Computed values

r²SCAN+U predicts that MnPuO6H2 (Cm, monoclinic) has an electrons per atom (filled shells, O 2p) of 4.6, a band centre from the valence band top (filled shells, O 2p) of -2.95 eV, an electrons per atom (filled shells, H 1s) of 0.3 and a band centre from the valence band top (filled shells, H 1s) of -6.15 eV.
r2SCAN predicts that MoNa3O3N (Pmn2_1, orthorhombic) has a powder d of 3.10 pm/V, a largest d with pump and harmonic polarised alike of 5.28 pm/V and a Miller ratio of 0.595 pm/V.
the study of adsorption in HSE06+D4 (starting from r²SCAN+rVV10's structures) gives a (010)-oriented ScZnKTe3 surface (Cmcm, orthorhombic) an adsorption energy of CO by HSE06+D4 of -0.26 eV.
r²SCAN+rVV10 shifted to the HSE06 gap gives LaAt3 (Cmcm, orthorhombic) a calculated onset above band gap of 0.59 eV, an onset of direct absorption at 10 per μm of 3.18 eV, a direct absorption at 589 nm of 0.00 per μm and an efficiency of an ideal solar cell 0.5 μm thick by direct absorption of 7.1 %.
r2SCAN gives full-Heusler AlMnCo2 (at 300 K) a cubic forces at classical thermal displacements percent of harmonic of 12, a four phonon percent of heat carrying phonons scattering of 6 and a tunnelling percent of conductivity of 1.
HSE06 gives a (111)-oriented YBa4SbO8 surface (Cmmm, orthorhombic) (O termination above 2 Ba, from the bulk band edges) a surface ionization energy of 4.54 eV.
HSE06 predicts that a (11-20)-oriented In4ZnP4S surface (R3m, rhombohedral) (In4ZnP4S termination above In4ZnP4S, from the bulk band edges) has a surface electron affinity of 4.06 eV.
r²SCAN+U gives CeFe3(BO3)4 (R32) an elastic constant (C11) of 323 GPa, an elastic constant (C12) of 187 GPa, an elastic constant (C13) of 111 GPa, an elastic constant (C33) of 201 GPa, an elastic constant (C44) of 51.2 GPa and an elastic constant (C14) of 26.0 GPa.
r²SCAN+rVV10 gives ZrSbSe4 (C2/m) a quadrupole coupling size (Sb) of 57.2 MHz and a highest NQR line (Sb) of 17.0 MHz.
r2SCAN predicts that TiGeSb (P4/nmm) has an interband ε2 (3 eV) of 28 and an interband ε2 (5 eV) of 13.
r²SCAN+rVV10 with HSE06 band edges gives cubic AgBr (100) grown on hexagonal MoSe2 (0001) a valence offset (film less substrate) of -0.305 eV and a conduction offset (film less substrate) of 0.238 eV.
r2SCAN predicts that Y2GaAl3 (Pmm2) (remark: metallic, and in good metals electrons carry most of the heat) has a bulk over shear modulus of 1.29, a longitudinal sound speed of 6.01 km/s, a transverse sound speed of 3.71 km/s, a mean sound speed of 4.09 km/s, a Debye temperature of 443 K and a minimum lattice thermal conductivity of 0.99 W/(m K).
r2SCAN gives Ba4Sb2O9 (P6_3/m, hexagonal) an electron Frohlich coupling of 2.64, an electron polaron binding of 121 meV, an electron polaron mass of 0.74 m_e, a hole Frohlich coupling of 9.87 and a mean longitudinal polar phonon of 44 meV.
r²SCAN+SOC gives ZrCaP2 (R3m, rhombohedral) a calculated band gap of 0.00 eV.
Boltzmann equation in r²SCAN predicts that Y2Sc2Ga2O (I4/mmm) has a share of the lattice thermal conductivity that is tunnelling between modes at 300 K by the Boltzmann equation in r2SCAN of 0.91 % and a mean width of the phonons, as a share of their frequency, at 300 K by the Boltzmann equation in r2SCAN of 0.89 %.
r²SCAN+rVV10 gives NaMnUSe4 (Imma) a nearest neighbours (Mn–Se) of 2.60 Å, a nearest neighbours (Na–Se) of 2.75 Å and a nearest neighbours (U–Se) of 2.77 Å.
r2SCAN gives SmPdP (P63/mmc) a mean Bader basin volume (Sm) of 17.7 Å³, a mean Bader basin volume (Pd) of 20.0 Å³ and a mean Bader basin volume (P) of 21.1 Å³.
r²SCAN+rVV10 gives a (11-2)-oriented Bi2InCdNa surface (P2/m, monoclinic) a surface energy of 0.39 J/m².
r²SCAN with hybrid band edges gives amorphous Be0.7Ta0.3O0.88N0.38 on 4H-SiC (remark: a learned potential made the glass) a hole barrier of 1.438 eV.
optB86b-vdW predicts that Cr2CdS4 thiospinel has a formation energy of -0.75 eV per atom.
MACE-MPA-0 (machine-learned potential) predicts that Ga3MgO (Pm-3m, cubic) (remark: doubtful: the cell is unstable against strain in DFT) has a shear modulus (Hill average) of 12.66 GPa, a Young's modulus (Hill average) of 35.59 GPa, an elastic constant C11 of 101.2 GPa, an elastic constant C12 of 43.73 GPa, an elastic constant C44 of 6.77 GPa and a Poisson's ratio (Hill average) of 0.406.
r²SCAN+rVV10 gives the Mössbauer signal from 121Sb nuclei in CdSb2F12 (P-1, triclinic) an isomer shift against InSb (Sb) of 9.81 mm/s, a quadrupole coupling (Sb) of -1.91 mm/s, a field gradient Vzz (Sb) of 4.36 ×10²¹ V/m² and a field gradient's asymmetry (Sb) of 0.22.
r²SCAN+rVV10 predicts that Li2Rb2SeS (P4mm, tetragonal) has a volume of 24.5 Å³ per atom.
r²SCAN+rVV10 predicts that BiLa2As (P6_3/mmc, hexagonal) has an interband ε2 (3 eV) of 9.3 and an interband ε2 (5 eV) of 8.8.
r²SCAN + spin-orbit coupling gives In4IrSr (Pmma, orthorhombic) (remark: The undoped crystal's own electrons and holes change the coefficient by 10 μV/K or more up to 10²¹ per cm³ at 300 K, up to 10²¹ at 600 K and up to 10²¹ at 900 K, and the second set's often at heavier doping and lower temperature too. Those values hang on the overlap, and on giving electrons and holes the same relaxation time. HSE06 gives these bands no gap) a undoped Seebeck coefficient (300 K) of 1 μV/K, a undoped Seebeck coefficient (600 K) of 3 μV/K and a undoped Seebeck coefficient (900 K) of 6 μV/K.
r2SCAN predicts that Eu4Ge4O11 (Cmm2, orthorhombic) has a magnetisation of 1.35 T and a spin polarisation at Fermi level of 95 %.
Boltzmann equation in PET-MAD, on a structure that the potential relaxed and DFT didn't gives Ba11Si2As8 (Iba2) (temperature: 300) a share of the lattice thermal conductivity that is tunnelling between modes at 300 K by the Boltzmann equation in a learned potential of 50.04 %, a share of the heat-carrying phonons' scattering that is by four-phonon collisions at 300 K by the Boltzmann equation in a learned potential of 9.9 %, a free path beyond which half of the heat is carried at 300 K by the Boltzmann equation in a learned potential of 18.0 nm, a lattice thermal conductivity along a at 300 K by the Boltzmann equation in a learned potential of 0.39 W/(m K), a lattice thermal conductivity along b at 300 K by the Boltzmann equation in a learned potential of 0.37 W/(m K) and a lattice thermal conductivity along c at 300 K by the Boltzmann equation in a learned potential of 0.35 W/(m K).
r²SCAN+rVV10 predicts that SrPd2Bi2 (C2/m) has a plasma frequency of 4.41 eV, a rms Fermi velocity of 6.94 ×10⁵ m/s, a resistivity times mean free path of 17.9 ×10⁻¹⁶ Ω m², a lowest plasma frequency of 4.21 eV, a highest plasma frequency of 4.68 eV and a resistivity times mean free path along best axis of 16.6 ×10⁻¹⁶ Ω m².
r²SCAN+U predicts that Rb2CuCoF6 (Cmmm) has an electron mass (along a) of 3.3 m_e and an electron mass (along c) of 6.8 m_e.
r2SCAN predicts that Ni2HfSc (Fm-3m, cubic) has an interband ε2 (0.5 eV) of 24, an interband ε2 (0.75 eV) of 17, an interband ε2 (1 eV) of 16, an interband ε2 (1.25 eV) of 10, an interband ε2 (1.5 eV) of 6.3 and an interband ε2 (2 eV) of 8.7.
PET-MAD-S 1.6+D3(BJ) (machine-learned potential) predicts that a sheet of In5Ga3Te4Se4 (Cm) (1 layer) has a cleavage energy of 0.32 J/m².
r2SCAN gives Zn5Sc (P6/mmm, hexagonal) a states at the Fermi level per eV per atom of its element (Sc 3d) of 1.07 and a states at the Fermi level per eV per atom of its element (Zn 3d) of 0.008.